Y3CuO (#127) / MACE-MPA-0 (machine-learned potential) / volume of the unit cell (10 atoms) 203.3 Å³
Y3ZnGa (#63) / r²SCAN / unit cell volume (Z = 4) 498.2 Å³
TaWCSi (R3m) / MACE-MPA-0 (machine-learned potential) / conventional cell volume (hexagonal axes) 160.4 Å³ / number of atoms in the cell 12
NaLaIn2I6 (#146) / PET-OMAD-S (machine-learned potential) / cell volume V (hexagonal axes) 1285 Å³ / number of atoms in the cell 30
In3AlPAs3 (P3m1) / GFN1-xTB (tight binding) / volume of the conventional unit cell 204.8 Å³ / number of atoms in the cell 8
Al5O6(AsO4) (P2/m) / r²SCAN / unit cell volume 358.1 Å³ / number of formula units Z 2
Pt5Sn (#2) / PBEsol / conventional cell volume (6 atoms) 94.35 Å³
ScHf5C6 (C2/m) / r²SCAN / cell volume (Z = 2) 300.2 Å³
LiGa2AsS2 (#119) / r²SCAN / cell volume V 250.7 Å³ / number of formula units Z 2 / volume per atom 20.89 Å³
ordered Ga0.75Al0.25Sb0.25As0.75 (#38) / PBEsol / volume of the unit cell (16 atoms) 391.5 Å³
Pd5PbP (#123) / LDA / unit cell volume 107.9 Å³ / number of formula units Z 1
Nb10Pb7 (#162) / r²SCAN+SOC / volume of the conventional unit cell (17 atoms) 358.9 Å³
cubic perovskite CsMgF3 / r²SCAN / cell volume V 73.75 Å³ / number of atoms in the cell 5
Ta2HfW5 (#115) / rev-vdW-DF2 / volume of the conventional unit cell (8 atoms) 134.6 Å³ / volume per atom 16.82 Å³
zircon-type HoPO4 / r²SCAN+rVV10 / unit cell volume 279.6 Å³ / number of atoms in the cell 24 / volume per atom 11.65 Å³
CdY4Se7 (#8) / LDA / unit cell volume (24 atoms) 577.9 Å³
L12 TiZn3 (#221) / PET-OMat-S (machine-learned potential) / cell volume V 60.21 Å³ / number of formula units Z 1
AuCu5 (#189) / PET-OMat-S (machine-learned potential) / cell volume V (Z = 1) 77.64 Å³
InTiSbO6 (#163) / r²SCAN / volume of the conventional unit cell (18 atoms) 210.2 Å³ / volume per atom 11.68 Å³
Fe6GaGe (P4/mmm) / PBEsol / unit cell volume (8 atoms) 92.79 Å³ / volume per atom 11.60 Å³
CdSbInS4 (#82) / PET-OMAD-S (machine-learned potential) / cell volume V 369.2 Å³ / number of atoms in the cell 14 / volume per atom 26.37 Å³
AuCu2 (#164) / EAM (force field) / unit cell volume 39.49 Å³ / number of atoms in the cell 3 / volume per atom 13.16 Å³
SiC (Cmc21) / r²SCAN / volume of the unit cell (40 atoms) 419.6 Å³ / volume per atom 10.49 Å³
Ti12CO3N2 (Cmm2) / PBEsol / unit cell volume (36 atoms) 435.7 Å³
RuCuAl2 (#123) / PET-OMat-S (machine-learned potential) / unit cell volume 53.68 Å³ / number of atoms in the cell 4
V2CuC (#166) / LDA / volume of the unit cell (hexagonal axes, Z = 3) 130.5 Å³
YPb2 (#63) / r²SCAN+SOC / volume of the conventional unit cell 340.7 Å³ / number of atoms in the cell 12
MoWSe6 (#99) / PBE / conventional cell volume 300.9 Å³ / number of formula units Z 1
Ta5Nb2Te (P21/c) / r²SCAN / unit cell volume 669.1 Å³ / number of atoms in the cell 32
ReSi (P213) / PBEsol / volume of the unit cell (Z = 4) 107.7 Å³
InPaF6 (#79) / r²SCAN / unit cell volume (Z = 4) 559.0 Å³
Hf3Fe3PbGe2 (#189) / SevenNet-0 (machine-learned potential) / cell volume V (9 atoms) 148.8 Å³